First-principles data

| Compound | Symmetry | System | Method | Remark | Result |
|---|---|---|---|---|---|
| MnPdAsO₆ | C2/c | absolute temperature 300 K | r²SCAN+U | - | phonon thermal conductivity 13 W/mK; isotope-pure lattice thermal conductivity (LTC) 14 W/mK; κL at 100 nm grain size 8.8 W/mK; thermal diffusivity of the lattice 4.6 mm²/s; ρc_v 2.92 MJ/(m³ K); specific-heat-weighted anharmonic phonon linewidth in percent of frequency 0.98 |
| Sr3Ga3SbSi2O14 | P321 | at 600 K | DFT-r2SCAN | - | phonon thermal conductivity 1.3 W/mK; isotope-pure lattice thermal conductivity (LTC) 1.3 W/mK; κL at 100 nm grain size 1.2 W/mK; thermal diffusivity of the lattice 0.45 mm²/s; ρc_v 2.84 MJ/(m³ K); specific-heat-weighted anharmonic phonon linewidth in percent of frequency 5.9 |
| Eu₂(CN₂)Cl₂ | C2/m | absolute temperature 300 K | DFT-r2SCAN | - | lattice thermal conductivity along the a axis 4.3 W/mK; κ_lat (b axis) 3.9 W/mK; κ_lat (c axis) 2.9 W/mK |
| CoGa₃ | P4₂/mnm | absolute temperature 600 K | DFT-r2SCAN | metallic, and in good metals electrons carry most of the heat; by r2SCAN, their part is 10 W/(m K) at 300 K; the lattice part leaves out scattering by electrons, so may be too high | lattice thermal conductivity along the a axis 1.3 W/mK; κ_lat (b axis) 1.3 W/mK; κ_lat (c axis) 0.87 W/mK |
| ordered InSb₀.₅P₀.₅ | I4̄2d | absolute temperature 600 K | r²SCAN+rVV10 | - | phonon thermal conductivity 5.8 W/mK; isotope-pure lattice thermal conductivity (LTC) 5.8 W/mK; κL at 100 nm grain size 2.6 W/mK; thermal diffusivity of the lattice 4.2 mm²/s; ρc_v 1.37 MJ/(m³ K); specific-heat-weighted anharmonic phonon linewidth in percent of frequency 1.8 |
| YMoN₃ | Cmcm | absolute temperature 600 K | DFT-r2SCAN | - | lattice thermal conductivity along the a axis 9.6 W/mK; κ_lat (b axis) 3.8 W/mK; κ_lat (c axis) 7.3 W/mK |
| Na₃RuO₄ | C2/m | absolute temperature 300 K | DFT-r2SCAN | - | phonon thermal conductivity 2.2 W/mK; isotope-pure lattice thermal conductivity (LTC) 2.2 W/mK; κL at 100 nm grain size 1.8 W/mK; thermal diffusivity of the lattice 0.75 mm²/s; ρc_v 2.85 MJ/(m³ K); specific-heat-weighted anharmonic phonon linewidth in percent of frequency 3.5 |
| Ir₂S₃ | R3̄c | absolute temperature 600 K | DFT-r2SCAN | - | phonon thermal conductivity 14 W/mK; isotope-pure lattice thermal conductivity (LTC) 15 W/mK; κL at 100 nm grain size 8.5 W/mK; thermal diffusivity of the lattice 5.9 mm²/s; ρc_v 2.42 MJ/(m³ K); specific-heat-weighted anharmonic phonon linewidth in percent of frequency 0.65 |
| V5S8 | C2/m | at 600 K | DFT-r2SCAN | - | phonon thermal conductivity 3.2 W/mK; isotope-pure lattice thermal conductivity (LTC) 3.2 W/mK; κL at 100 nm grain size 2.5 W/mK; thermal diffusivity of the lattice 1.4 mm²/s; ρc_v 2.30 MJ/(m³ K); specific-heat-weighted anharmonic phonon linewidth in percent of frequency 2.7 |
| SrMnTeO6 | P312 | at 300 K | r²SCAN+U | - | phonon thermal conductivity 10 W/mK; isotope-pure lattice thermal conductivity (LTC) 10 W/mK; κL at 100 nm grain size 6.8 W/mK; thermal diffusivity of the lattice 4.6 mm²/s; ρc_v 2.24 MJ/(m³ K); specific-heat-weighted anharmonic phonon linewidth in percent of frequency 0.87 |
| EuTiO₃Cl | C2/m | absolute temperature 300 K | DFT-r2SCAN | - | lattice thermal conductivity along the a axis 3.7 W/mK; κ_lat (b axis) 5.5 W/mK; κ_lat (c axis) 2.0 W/mK |
| BaSrMgSe₃ | Pnma | absolute temperature 600 K | r²SCAN+rVV10 | - | phonon thermal conductivity 0.91 W/mK; isotope-pure lattice thermal conductivity (LTC) 0.92 W/mK; κL at 100 nm grain size 0.81 W/mK; thermal diffusivity of the lattice 0.64 mm²/s; ρc_v 1.41 MJ/(m³ K); specific-heat-weighted anharmonic phonon linewidth in percent of frequency 3.4 |
| CaPtTeO6 | P312 | at 600 K | DFT-r2SCAN | - | phonon thermal conductivity 6.8 W/mK; isotope-pure lattice thermal conductivity (LTC) 6.9 W/mK; κL at 100 nm grain size 5.2 W/mK; thermal diffusivity of the lattice 2.4 mm²/s; ρc_v 2.90 MJ/(m³ K); specific-heat-weighted anharmonic phonon linewidth in percent of frequency 1.6 |
| SrGe₂O₅ | P1̄ | absolute temperature 600 K | DFT-r2SCAN | - | lattice thermal conductivity along the a axis 2.5 W/mK; κ_lat (b axis) 2.7 W/mK; κ_lat (c axis) 3.0 W/mK |
| K₂Ta₄O₁₁ | R3̄c | absolute temperature 300 K | DFT-r2SCAN | - | phonon thermal conductivity 1.9 W/mK; isotope-pure lattice thermal conductivity (LTC) 1.9 W/mK; κL at 100 nm grain size 1.7 W/mK; thermal diffusivity of the lattice 0.75 mm²/s; ρc_v 2.56 MJ/(m³ K); specific-heat-weighted anharmonic phonon linewidth in percent of frequency 4.8 |
| Ga2Se2S | Imm2 | at 600 K | r²SCAN+rVV10 | - | phonon thermal conductivity 4.5 W/mK; isotope-pure lattice thermal conductivity (LTC) 4.5 W/mK; κL at 100 nm grain size 3.2 W/mK; thermal diffusivity of the lattice 2.6 mm²/s; ρc_v 1.71 MJ/(m³ K); specific-heat-weighted anharmonic phonon linewidth in percent of frequency 2.3 |
| Be(OH)2 | P212121 | at 300 K | DFT-r2SCAN | - | phonon thermal conductivity 12 W/mK; isotope-pure lattice thermal conductivity (LTC) 12 W/mK; κL at 100 nm grain size 8.4 W/mK; thermal diffusivity of the lattice 4.6 mm²/s; ρc_v 2.57 MJ/(m³ K) |
| CaMg₆VO₈ | P4/mmm | absolute temperature 600 K | r²SCAN+U | - | phonon thermal conductivity 8.8 W/mK; isotope-pure lattice thermal conductivity (LTC) 8.8 W/mK; κL at 100 nm grain size 5.8 W/mK; thermal diffusivity of the lattice 2.3 mm²/s; ρc_v 3.84 MJ/(m³ K); specific-heat-weighted anharmonic phonon linewidth in percent of frequency 4.0 |
| Rb₂Ge₂S₅ | C2/c | absolute temperature 300 K | r²SCAN+rVV10 | - | phonon thermal conductivity 0.39 W/mK; isotope-pure lattice thermal conductivity (LTC) 0.39 W/mK; κL at 100 nm grain size 0.35 W/mK; thermal diffusivity of the lattice 0.30 mm²/s; ρc_v 1.32 MJ/(m³ K); specific-heat-weighted anharmonic phonon linewidth in percent of frequency 3.8 |
| La₄Ge₃S₁₂ | R3c | absolute temperature 300 K | DFT-r2SCAN | - | lattice thermal conductivity along the a axis 0.42 W/mK; κ_lat (b axis) 0.42 W/mK; κ_lat (c axis) 0.82 W/mK |
| BaAgN | C2/m | absolute temperature 300 K | r²SCAN+rVV10 | metallic, and in good metals electrons carry most of the heat; the lattice part leaves out scattering by electrons, so may be too high | lattice thermal conductivity along the a axis 1.6 W/mK; κ_lat (b axis) 1.1 W/mK; κ_lat (c axis) 0.96 W/mK |
| BaSrLaBiO₆ | Pc | absolute temperature 300 K | DFT-r2SCAN | - | lattice thermal conductivity along the a axis 1.2 W/mK; κ_lat (b axis) 1.3 W/mK; κ_lat (c axis) 1.2 W/mK |
| Y₂MgSe₄ spinel | - | absolute temperature 600 K | r²SCAN+rVV10 | - | phonon thermal conductivity 2.8 W/mK; isotope-pure lattice thermal conductivity (LTC) 2.8 W/mK; κL at 100 nm grain size 1.8 W/mK; thermal diffusivity of the lattice 1.9 mm²/s; ρc_v 1.47 MJ/(m³ K); specific-heat-weighted anharmonic phonon linewidth in percent of frequency 2.8 |
| RbBe2(BO3)F2 | R-3c | at 300 K | DFT-r2SCAN | - | phonon thermal conductivity 3.5 W/mK; isotope-pure lattice thermal conductivity (LTC) 3.6 W/mK; κL at 100 nm grain size 3.3 W/mK; thermal diffusivity of the lattice 1.7 mm²/s; ρc_v 2.07 MJ/(m³ K); specific-heat-weighted anharmonic phonon linewidth in percent of frequency 3.9 |